Computed values

We ran PBEsol, Reuss's bound at 300 K on TbTl (space group Cmcm, orthorhombic) and found that its Reuss lower bound on the bulk modulus at T = 300 K from GGA-PBEsol is 60.9 GPa. When Bi2MnSc (space group P-3m1, trigonal) (double counting: fixed, kelvin: 600) is calculated with PBEsol+DMFT at 600 K with a fixed double counting, the percentage of magnetic-ion-derived states at the poorer edge of the DMFT gap E_g, reported as 0 if E_g is zero or set by a wide band is 0.0 %. When TaVMoC2 (space group R3m) is calculated with PBEsol, the elastic constant C33 is 464.9 GPa, the elastic constant C44 is 144.2 GPa, the free-carrier plasma energy averaged over all directions is 5.548 eV, the Drude plasma frequency for light polarized in the basal plane is 5.234 eV, the ħω_p,c is 6.127 eV and the directionally averaged resistivity–mean free path product is 7.952 10⁻¹⁶ Ω m². When BMoW (space group P3m1, trigonal) is calculated with PET-OMat-S (machine-learned potential), the formation energy is -0.17 eV atom⁻¹.